Computed values

Within DFT (r2SCAN), RbGd2H2S2 [P63/mmc] is found to have a shear modulus of 32 GPa and an elastic modulus of 80 GPa.

Within DFT (r2SCAN), fcc Pb is found to have a shear modulus of 10.6 GPa, an elastic modulus of 29.5 GPa, a Poisson's ratio (μ) of 0.39, a density ρ of 11 g/cm3, a bulk modulus of elasticity of 44.2 GPa and a universal anisotropic index of 1.8. Experiment gives it a shear modulus of 5.39 GPa (fcc), a Young's modulus of 15.9 GPa (fcc), a Poisson's ratio of 0.431, a density of 11.4 g/cm³ (fcc, 298 K) and a bulk modulus of 43 GPa (298 K, isothermal).

Within r2SCAN+U+rVV10, NH4V(NH3)O(PO4) [P21] is found to have a shear modulus of 21.7 GPa, an elastic modulus of 56.2 GPa, a Poisson's ratio (μ) of 0.30, a density ρ of 2.40 g/cm3, a bulk modulus of elasticity of 45.6 GPa and a universal anisotropic index of 0.97.

Ta2WAu [P4/mmm] was studied in DFT (r2SCAN), where its shear modulus equals 75 GPa and its elastic modulus equals 203 GPa.